formula	symmetry	method	remark	result
CdHg4Se2Te3	R3m	GGA-PBEsol	-	cell volume (hexagonal axes, 30 atoms) 967.6 Å³
Rb2CdCoF6	Cmmm	PBE+U	-	cell volume (Z = 2) 330.8 Å³; volume per atom 16.54 Å³
Ge2Si3O10	C2	GGA-PBE	doubtful: it relaxed to a cell whose proportions differ from the given one's by over 8%	cell volume (30 atoms) 692.7 Å³
Ag2Ga2Te3Se	C2	HSEsol	-	cell volume 451.7 Å³; number of formula units Z 2; volume per atom 28.23 Å³
Ni4In5Sn3	P-43m	GGA-PBEsol	-	cell volume 230.8 Å³; number of formula units Z 1
MnFe2CoNi	P4mm	GGA-PBEsol	doubtful	cell volume 106.3 Å³; number of formula units Z 2
UNiAl	P-62m	r²SCAN	-	cell volume (9 atoms) 158.0 Å³
beta-gallia	C2/m	vdW-DF-cx	-	cell volume 213.0 Å³; number of formula units Z 4
T′-lanthanum copper oxide	I4/mmm	r2SCAN+U	-	cell volume (Z = 2) 201.5 Å³
Zn3CdS4	P-43m	TPSS	-	cell volume (8 atoms) 171.1 Å³
Cs2RbF3	Immm	r²SCAN	-	cell volume (Z = 2) 306.8 Å³
In2Ga3Ge	Pm	GGA-PBEsol	-	cell volume (Z = 1) 123.0 Å³
Ca3GaO	Pm-3m	AM05	-	cell volume 107.1 Å³; number of formula units Z 1; volume per atom 21.42 Å³
TaW2ReS8	P2/m	optB88-vdW	-	cell volume (Z = 1) 223.7 Å³; volume per atom 18.64 Å³
AgAu	P4/nmm	GGA-PBEsol	-	cell volume 67.20 Å³; number of formula units Z 2
TiMnFeAl	F-43m	MACE-MPA-0 (machine-learned potential)	-	cell volume (Z = 4) 203.2 Å³